Calculated properties

FeNbO₄ (No. 22) / hybrid DFT (HSE06) / magnetic moment: 0.00 μB per formula unit
Co₃Ni (No. 194) / PBEsol+SOC / total spin moment per formula unit: 5.43 μB
RbAgBr2 (Cmcm) / r2SCAN+rVV10 / magnetic moment: 0.00 μB per formula unit
portlandite Ca(OH)₂ / DFT (r2SCAN) / total spin moment per formula unit: 0.00 μB